First-principles data

When negative charge carriers (e⁻) in Zr3LaF15 in R3m is calculated with HSE06 + spin-orbit coupling (remark: The electrons are so heavy that they may hop rather than move in bands, which the calculation assumes), the Seebeck coefficient S at T = 900 K and doping concentration 1e+18 cm⁻³ is -863 μV/K, the Seebeck coefficient S at T = 900 K and doping concentration 1e+19 cm⁻³ is -665 μV/K, the Seebeck coefficient S at T = 900 K and doping concentration 1e+20 cm⁻³ is -466 μV/K and the Seebeck coefficient S at T = 900 K and doping concentration 1e+21 cm⁻³ is -268 μV/K.

When mobile holes (h⁺) in SnCaBa2S4 in P2/m is calculated with r2SCAN + spin-orbit coupling, the Seebeck coefficient S at T = 900 K and doping concentration 1e+18 cm⁻³ is 731 μV/K, the Seebeck coefficient S at T = 900 K and doping concentration 1e+19 cm⁻³ is 533 μV/K, the Seebeck coefficient S at T = 900 K and doping concentration 1e+20 cm⁻³ is 338 μV/K and the Seebeck coefficient S at T = 900 K and doping concentration 1e+21 cm⁻³ is 154 μV/K.

We ran HSE06 + spin-orbit coupling on holes in Mg2PN3 in Cmc21 and found that its Seebeck coefficient S at T = 900 K and doping concentration 1e+18 cm⁻³ is 751 μV/K, its Seebeck coefficient S at T = 900 K and doping concentration 1e+19 cm⁻³ is 553 μV/K, its Seebeck coefficient S at T = 900 K and doping concentration 1e+20 cm⁻³ is 356 μV/K and its Seebeck coefficient S at T = 900 K and doping concentration 1e+21 cm⁻³ is 176 μV/K.

When electrons in Mg6Bi2AsN in Fm-3m is calculated with HSE06 + spin-orbit coupling, the Seebeck coefficient S at T = 900 K and doping concentration 1e+18 cm⁻³ is -235 μV/K, the Seebeck coefficient S at T = 900 K and doping concentration 1e+19 cm⁻³ is -260 μV/K and the Seebeck coefficient S at T = 900 K and doping concentration 1e+20 cm⁻³ is -186 μV/K.

When mobile holes (h⁺) in PdCaTe in P63/mmc is calculated with r2SCAN + spin-orbit coupling (remark: The undoped crystal's own electrons and holes change the coefficient by 10 μV/K or more up to 10¹⁸ per cm³ at 300 K, up to 10¹⁹ at 600 K and up to 10²⁰ at 900 K, and the second set's often at heavier doping and lower temperature too. Those values hang on the gap, and on giving electrons and holes the same relaxation time. r2SCAN usually makes a gap too narrow. HSE06 gives these bands a gap of 0.14 eV), the Seebeck coefficient S at T = 900 K and doping concentration 1e+18 cm⁻³ is 54 μV/K, the Seebeck coefficient S at T = 900 K and doping concentration 1e+19 cm⁻³ is 80 μV/K and the Seebeck coefficient S at T = 900 K and doping concentration 1e+20 cm⁻³ is 128 μV/K.

We ran HSE06 + spin-orbit coupling on negative charge carriers (e⁻) in Ta3LaO9 in C2/m and found that its Seebeck coefficient S at T = 900 K and doping concentration 1e+18 cm⁻³ is -638 μV/K, its Seebeck coefficient S at T = 900 K and doping concentration 1e+19 cm⁻³ is -441 μV/K, its Seebeck coefficient S at T = 900 K and doping concentration 1e+20 cm⁻³ is -247 μV/K and its Seebeck coefficient S at T = 900 K and doping concentration 1e+21 cm⁻³ is -82 μV/K.

When mobile holes (h⁺) in CdCu2GeTe3Se in Cm is calculated with HSE06 + spin-orbit coupling, the Seebeck coefficient S at T = 900 K and doping concentration 1e+18 cm⁻³ is 43 μV/K, the Seebeck coefficient S at T = 900 K and doping concentration 1e+19 cm⁻³ is 371 μV/K, the Seebeck coefficient S at T = 900 K and doping concentration 1e+20 cm⁻³ is 222 μV/K and the Seebeck coefficient S at T = 900 K and doping concentration 1e+21 cm⁻³ is 95 μV/K.

When mobile holes (h⁺) in LaH6P3O6 in P-1 is calculated with r2SCAN + spin-orbit coupling, the Seebeck coefficient S at T = 900 K and doping concentration 1e+18 cm⁻³ is 734 μV/K, the Seebeck coefficient S at T = 900 K and doping concentration 1e+19 cm⁻³ is 535 μV/K, the Seebeck coefficient S at T = 900 K and doping concentration 1e+20 cm⁻³ is 337 μV/K and the Seebeck coefficient S at T = 900 K and doping concentration 1e+21 cm⁻³ is 137 μV/K.

When mobile holes (h⁺) in AuTe2I in Pmma is calculated with r2SCAN + spin-orbit coupling (remark: The undoped crystal's own electrons and holes change the coefficient by 10 μV/K or more up to 10²⁰ per cm³ at 300 K, up to 10²⁰ at 600 K and up to 10²⁰ at 900 K, and the second set's often at heavier doping and lower temperature too. Those values hang on the overlap, and on giving electrons and holes the same relaxation time. r2SCAN can close a real gap. HSE06 gives these bands no gap), the Seebeck coefficient S at T = 900 K and doping concentration 1e+18 cm⁻³ is 10 μV/K, the Seebeck coefficient S at T = 900 K and doping concentration 1e+19 cm⁻³ is 11 μV/K, the Seebeck coefficient S at T = 900 K and doping concentration 1e+20 cm⁻³ is 21 μV/K and the Seebeck coefficient S at T = 900 K and doping concentration 1e+21 cm⁻³ is 58 μV/K.

When mobile holes (h⁺) in Al2SrGe2 in P-3m1 is calculated with r2SCAN + spin-orbit coupling (remark: The undoped crystal's own electrons and holes change the coefficient by 10 μV/K or more up to 10²⁰ per cm³ at 300 K, up to 10²⁰ at 600 K and up to 10²⁰ at 900 K, and the second set's often at heavier doping and lower temperature too. Those values, of which some even have their sign reversed, hang on the overlap, and on giving electrons and holes the same relaxation time. r2SCAN can close a real gap. HSE06 gives these bands no gap), the Seebeck coefficient S at T = 900 K and doping concentration 1e+18 cm⁻³ is -78 μV/K, the Seebeck coefficient S at T = 900 K and doping concentration 1e+19 cm⁻³ is -75 μV/K, the Seebeck coefficient S at T = 900 K and doping concentration 1e+20 cm⁻³ is -41 μV/K and the Seebeck coefficient S at T = 900 K and doping concentration 1e+21 cm⁻³ is 78 μV/K.

We ran r2SCAN + spin-orbit coupling on negative charge carriers (e⁻) in Y2CaTe4 in P2/m (remark: The undoped crystal's own electrons and holes change the coefficient by 10 μV/K or more up to 10¹⁹ per cm³ at 900 K, and the second set's often at heavier doping and lower temperature too. Those values hang on the gap, and on giving electrons and holes the same relaxation time. r2SCAN usually makes a gap too narrow. HSE06 gives these bands a gap of 0.90 eV) and found that its Seebeck coefficient S at T = 900 K and doping concentration 1e+18 cm⁻³ is -278 μV/K, its Seebeck coefficient S at T = 900 K and doping concentration 1e+19 cm⁻³ is -408 μV/K, its Seebeck coefficient S at T = 900 K and doping concentration 1e+20 cm⁻³ is -236 μV/K and its Seebeck coefficient S at T = 900 K and doping concentration 1e+21 cm⁻³ is -91 μV/K.

We ran HSE06 + spin-orbit coupling on negative charge carriers (e⁻) in SnCs2I6 in Fm-3m and found that its Seebeck coefficient S at T = 900 K and doping concentration 1e+18 cm⁻³ is -307 μV/K, its Seebeck coefficient S at T = 900 K and doping concentration 1e+19 cm⁻³ is -276 μV/K and its Seebeck coefficient S at T = 900 K and doping concentration 1e+20 cm⁻³ is -117 μV/K.